DFT results

When RbK2HgF5 (#15) is calculated with r²SCAN+rVV10, the total spin moment is 0.00 μB per formula unit.